vanadium tungsten carbide VWC (space group P31m, trigonal) / DFT-HSE06 / density of states within about 0.2 eV of the Fermi energy 0.379 states/eV per atom
Ta2CTe2 (space group R-3m, rhombohedral) / r²SCAN+D3(BJ) / wavenumber of the lowest-lying optical phonon at the Brillouin zone centre (negative if imaginary) 79.30 cm^-1